Y2Ag3SnSe6 (C2/m) | r2SCAN | unscreened Drude plasma frequency ħω_p: 1.84 eV | minimum unscreened plasma energy over polarizations: 1.33 eV | position of the lowest plasmon resonance: 14.99 eV | interband threshold energy Eib: 0.50 eV | solar absorptance of an opaque sample: 70 % | daylight transmission at 10 nm thickness: 56 %
Ca2PtGe3 (Cm, #8) | r2SCAN | unscreened Drude plasma frequency ħω_p: 2.97 eV | minimum unscreened plasma energy over polarizations: 2.07 eV | position of the lowest plasmon resonance: 14.71 eV | solar absorptance of an opaque sample: 46 % | daylight transmission at 10 nm thickness: 20 % | hyperbolic bandwidth: 0.00 eV